Computed values

At the DFT (r2SCAN) level, Ba2MgH6 [P-3m1] shows a V/N of 14 Å^3/atom.
According to DFT (r2SCAN), monoclinic Fe6 Ni5 O16 Si1 [P2/m] has a ΔEf of -1.7 eV/atom.